crystal	symmetry	system	theory	remark	result
Fe2MnCa3O8	P2_1	-	r²SCAN+U	-	bulk modulus 154 GPa
CoLiSbO4	Imma	-	r²SCAN+U+rVV10	-	site magnetic moment (max.) 2.60 μ_B; volume magnetization μ0M 0.00 T; energy of the lowest non-ferromagnetic order relative to the ferromagnetic state -5 meV per magnetic atom
AuPtSr2N	P4/mmm	-	r2SCAN	-	electric field gradient Vzz at Sr -9.90 ×10²¹ V/m²; strontium electric field gradient (EFG) asymmetry parameter 0.10; Sr quadrupolar coupling constant CQ (absolute value) 73.0 MHz; Sr NQR frequency ν_NQR (highest line) 12.2 MHz; nitrogen electric field gradient (EFG) asymmetry parameter 0.00
Mo8Ti	C2/m	-	r2SCAN	-	bulk modulus 254 GPa
alpha-SnF2	C2/c	-	r2SCAN	-	energy separation ΔE to the next valence band 0.33 eV
Ag2BaCl6	Immm	-	r²SCAN+rVV10	-	energy width ΔE of the hyperbolic window 0.35 eV; average interband ε₂ between 800 and 2500 nm 3.3
Ga4Pt2ScY	Amm2	-	r2SCAN	-	average Y Bader charge 1.72 e; average Sc Bader charge 1.61 e; average Pt Bader charge -1.70 e; average Ga Bader charge 0.02 e
Cu4La5P4O4Cl2	I4/mmm	-	r2SCAN	-	plasma energy ħω_p 2.09 eV; RMS Fermi velocity 3.49 ×10⁵ m/s; ρ0λ product 53.7 ×10⁻¹⁶ Ω m²; minimum plasma frequency 0.05 eV; maximum plasma frequency 2.56 eV; ρ0λ along the best axis 35.9 ×10⁻¹⁶ Ω m²
V2CrFrO7	P2/c	-	r²SCAN+U	-	nearest-neighbour bond length d(V–O) 1.61 Å; nearest-neighbour bond length d(Cr–O) 1.95 Å; nearest-neighbour bond length d(Fr–O) 3.09 Å
AlFeV6	Amm2	-	r2SCAN	-	average spin moment per Fe atom including induced moments 1.68 μ_B
BeAgTlBr4	P2_1/m	-	r²SCAN+rVV10	-	E_form -0.88 eV atom⁻¹
3R-Nb2CS2	-	under uniaxial strain of +1.6% in the [11-20] direction	PBEsol+DMFT	-	largest lasting magnetic moment of any d shell in the paramagnetic regime 0.056 μ_B; maximum equal-time d-shell moment 1.661 μ_B; QP mass enhancement 1.046
C12H8Cl2N4Ni	Fdd2	-	HSE06	-	calculated direct band gap 3.70 eV
C24H34CoN2O10	P-1	-	r²SCAN+rVV10	-	me* 28.00 m_0
AlNi4Sc	F-43m	-	r2SCAN	-	atomic volume 12.6 Å3/atom
YAlTe2	Pm	-	r²SCAN+rVV10	without LO-TO splitting	highest-frequency Γ mode without LO–TO splitting 302 1/cm